Task: estimate the r2SCAN+U result for MgMn2ReO6 (space group R3, No. 146) (remark: the magnetic order is undecided).
Answer: total spin moment 0.00 μB/formula unit

Q: What does PBEsol give for C15 YCo2?
A: The total spin moment is 1.67 μB/formula unit.